With LAK, we obtain for Li2IBr (space group P4/mmm) a unit-cell volume of 99.98 Å³ and a number of formula units Z of 1.